In2CdCu2Se5 (space group Cm, no. 8) ((001) biaxial strain, ε = -1.6%) was studied in r2SCAN, where its longest center-to-vertex distance in the In coordination polyhedron equals 2.646 Å and its perpendicular strain ε⊥ along the (001) normal equals 1.995 %. Within r2SCAN, La3In4Ge2 (space group C2/m) (+1.5% biaxial strain in the (001) plane) is found to have a longest center-to-vertex distance in the In coordination polyhedron of 2.828 Å and a perpendicular strain ε⊥ along the (001) normal of -0.359 %.